Calculated properties

Crystal  Symmetry  Case  Theory  Seebeck coefficient with 10²⁰ electrons per cm³ at 300 K, with scattering in proportion to the density of states [μV/K]  Seebeck coefficient with 10²⁰ holes per cm³ at 300 K, with scattering in proportion to the density of states [μV/K]
intermetallic Li2TbIn  Fm-3m  temperature: 300, doping: 20  scattering in proportion to the density of states in PBEsol with spin-orbit coupling  -20  -9